Calculated properties

AgAuZr6 (#139) was studied in r2SCAN, where its N_4d(E_F) of Zr in states/(eV·Zr atom) equals 0.68, its N_4d(E_F) of Ag in states/(eV·Ag atom) equals 0.032 and its N_5d(E_F) of Au in states/(eV·Au atom) equals 0.046.
Bi2Ca2Mg (#36) was studied in r2SCAN+rVV10, where its modulus of rigidity equals 21.2 GPa, its E equals 52.2 GPa, its Poisson's ratio (μ) equals 0.23, its ρ equals 5.60 g/cm^3, its bulk modulus B equals 28.4 GPa and its Ranganathan–Ostoja-Starzewski anisotropy index equals 1.5.
Ga3Mo2Zn9 (#164) was studied in r2SCAN, where its reflectance (λ = 450 nm) equals 49 %, its reflectance (λ = 550 nm) equals 41 %, its reflectance (λ = 633 nm) equals 38 % and its reflectance (λ = 650 nm) equals 38 %.
a (11-20)-oriented CuGaZr surface (#187) (4.1 Å film) was studied in r2SCAN+D3(BJ)-ATM (remark: doubtful: it includes the strain energy of another functional's geometry), where its E_surf equals 2.1 J/m².
Within HSE06, Ag2Au6Si (P-62m) is found to have a calculated band gap of 0.0 eV.
Ir2PtRh (#99) was studied in r2SCAN, where its shortest Ir–Ir distance equals 2.67 angstrom, its first-neighbor distance r(Rh–Ir) equals 2.69 angstrom and its shortest Pt–Pt distance equals 2.72 angstrom.
CdCl6CsMn (#5) was studied in r2SCAN+U+rVV10, where its hull distance equals 59 meV atom⁻¹ and its ρ equals 3.01 g/cm^3.
Within HSE06, a defect pair of a native O interstitial and Ga on the In site in c-In2O3 (remark: shallow levels aren't counted) is found to have a highest stable charge state q_max of 2 e and a q_min (most negative stable charge) of 0 e.
Electrons as charge carriers in F2Sr2Te2Zn (#115) was studied in r2SCAN+SOC, where its Seebeck coefficient S at T = 900 K and doping concentration 1e+18 cm⁻³ equals -558 uV/K, its Seebeck coefficient S at T = 900 K and doping concentration 1e+19 cm⁻³ equals -366 uV/K, its Seebeck coefficient S at T = 900 K and doping concentration 1e+20 cm⁻³ equals -218 uV/K and its Seebeck coefficient S at T = 900 K and doping concentration 1e+21 cm⁻³ equals -146 uV/K.
Within r2SCAN, Cr2Ir (#227) is found to have a degree of elongation of the equilibrium particle shape of 1, a flatness of the Wulff polyhedron of 1, a percentage of total facet area from the dominant form in the equilibrium morphology of 49 %, an average surface energy γ_avg of the Wulff particle of 3.271 J/m², a nanoparticle formation energy (size 5 nm) of 0.350 eV atom⁻¹ and a Wadell sphericity of the Wulff polyhedron of 0.98.
the a-Al0.9Zn0.1O1.45/4H-SiC insulator-semiconductor interface was studied in r2SCAN with hybrid band edges (remark: a learned potential made the glass), where its valence-edge offset (barrier for holes) equals 3.243 eV.
ordered Ga1.5Al1.5N2As (#156) was studied in PBEsol, where its density of states within about 0.4 eV of the Fermi energy equals 0.155 states/eV per atom.